First-principles data

AgHg2InS4 (Cm, #8) was studied in r2SCAN+rVV10, where its states at Fermi level with spin-orbit coupling equals 0.004 per eV per atom.
U3Al2Si3 (I4cm, #108) was studied in r²SCAN, where its states at Fermi level with spin-orbit coupling equals 0.79 per eV per atom.
Y2HfIr4Si3 (P-4m2, #115) was studied in r²SCAN, where its states at Fermi level with spin-orbit coupling equals 0.36 per eV per atom and its cohesive energy with spin-orbit coupling equals 6.48 eV/atom.
Within r²SCAN, Ca7SnGe2N2 (Cmmm) is found to have a states at Fermi level with spin-orbit coupling of 0.19 per eV per atom.
Within r²SCAN, La5SnGe2 (I4/mcm, #140) is found to have a states at Fermi level with spin-orbit coupling of 0.85 per eV per atom.
CaPt2Zn3 (Cmcm, #63) was studied in r²SCAN, where its states at Fermi level with spin-orbit coupling equals 0.30 per eV per atom and its cohesive energy with spin-orbit coupling equals 3.45 eV/atom.
Within r²SCAN, Ta2V3B6 (Cmmm) is found to have a states at Fermi level with spin-orbit coupling of 0.33 per eV per atom and a cohesive energy with spin-orbit coupling of 6.84 eV/atom.
Ba2Pt6GeAs (R-3m, #166) was studied in r²SCAN, where its states at Fermi level with spin-orbit coupling equals 0.42 per eV per atom.